Computed values

film of ZnTe (100) [F4̄3m] on Ge (100) [Fd3̄m] | r2SCAN+rVV10 with HSE06 band edges | band offset VBM(ZnTe) − VBM(Ge) -1.12 eV | band offset CBM(ZnTe) − CBM(Ge) 0.245 eV; vs lab value: the interface of Ge with ZnTe: valence band offset 0.95 eV (Ge's edge is the higher, Ge overlayer on f substrate, photoemission), conduction band offset 0.64 eV (ZnTe's edge is the higher, amorphous Ge on cleaved ZnTe, photoemission)
Sn₃Ga₄MgBa₂ in P4̄m2, tetragonal | r²SCAN | imaginary part of the interband dielectric function at 0.5 eV 45 | imaginary part of the interband dielectric function at 0.75 eV 38 | imaginary part of the interband dielectric function at 1 eV 32 | imaginary part of the interband dielectric function at 1.25 eV 29 | imaginary part of the interband dielectric function at 1.5 eV 28 | imaginary part of the interband dielectric function at 2 eV 23
PI3 in P-31m | r2SCAN + spin-orbit coupling | valence-band spin splitting 0.00 meV | spin-splitting coefficient αVB 0.00 eV Å | spin-orbit-induced spin splitting in the conduction band 0.00 meV | conduction-band spin-splitting coefficient α 0.00 eV Å
ordered Mg₀.₂₅Cd₀.₇₅Te in P3m1, trigonal, +1% [11̄00] uniaxial strain | PBEsol | wavenumber of the lowest-lying optical phonon at the Brillouin zone centre (negative if imaginary) 23.17 cm^-1
K3Dy2YTe6 in C2/m, neutral K vacancy, site 4g at 0 0.33 0, K-rich | r2SCAN+rVV10 | formation energy before relaxation 3.17 eV
Ca4PdGe3 in Pmm2 | r²SCAN | number of 4d electrons per palladium atom in filled states 9.5 | centroid of the occupied Pd 4d PDOS (EF = 0) -3.34 eV | number of 4s electrons per germanium atom in filled states 1.6 | centroid of the occupied Ge 4s PDOS (EF = 0) -8.50 eV | number of 4p electrons per germanium atom in filled states 3.6 | centroid of the occupied Ge 4p PDOS (EF = 0) -2.40 eV
B11 AuTi | TM | optical reflectivity at a wavelength of 589 nm 58.23 % | n(589 nm) 3.623 | imaginary part of the refractive index at 589 nm 3.650 | n(193 nm) 1.200 | imaginary part of the refractive index at 193 nm 2.195
Au₃AgY₂Mg₂ in I4mm, tetragonal | PBEsol | longitudinal wave velocity of the polycrystalline aggregate 3.625 km s⁻¹ | polycrystalline transverse sound velocity 1.837 km s⁻¹ | Debye temperature from elastic constants 225.6 K